The Mo(V) defect in TiAl3-type VPd3 (on 1 of 8 sublattice sites) was studied in PET-OMat-S (machine-learned potential), where its ΔE_sub equals 0.78 eV.

Within DFT (PBEsol), Hg substituting for In in In (I4/mmm) (1 in 32) is found to have a ΔE_sub of -0.05 eV.

Within hybrid DFT (HSE06), the Pb(In) defect (site 1 of 4) in ordered In0.5Ga0.5P0.875As0.125 (Cm) (on 1 of 12 sublattice sites) (remark: doubtful) is found to have a ΔE_sub of 2.09 eV.

The Se(P) defect in BaPt2P (I4_1/amd) (on 1 of 8 sublattice sites) was studied in DFT (r2SCAN), where its ΔE_sub equals 0.12 eV.